LiTaNb₂ [Cmmm, #65] by r²SCAN → net magnetic moment 0.00 μB per formula unit
FeW3 [Fm-3m] by PBEsol (remark: another spin order may be lower) → magnetic moment per formula unit 1.8 μB
Mn2Al8Ge [P21/c] by PBE → magnetic moment per formula unit 0.00 μB
MnSn₂O₆ [P4₂/mnm, #136] by r2SCAN+U → magnetic moment 3.00 μB per formula unit
MnCo₅Ga₂ [P4/mmm, #123] by r²SCAN → total magnetic moment 10.23 μB/formula unit
Mg₄VO₅ [I4/m, #87] by rSCAN (remark: not the ground state) → total spin moment 3.0 μB per formula unit
Pd3AuBi8 [R-3] by r2SCAN+rVV10 → net moment 0.00 μB per formula unit
BaCd(SO₄)₂ [P-3c1, #165] by HSE06 → total spin moment 0.00 μB per formula unit
Gd₂CoSi₂ [C2/m, #12] by PBE+U → net moment 14.8 μB/formula unit
Fe₃Pt₂Pd₃Cu₄ [P2/m, #10] by PBEsol (remark: not the ground state) → total magnetic moment 11.33 μB/formula unit
Sc2CBr2 [P-3m1] by r2SCAN+rVV10 → total magnetic moment per formula unit 0.00 μB
Ni12Zn3GaN3 [R-3m] by r²SCAN (remark: the magnetic order is undecided) → total spin moment 0.00 μB/formula unit